formula	functional	shortest distance across the interface [Å]	interface dipole [eV]
TiB(101) on BaI2(001)	r²SCAN+rVV10	2.85	1.44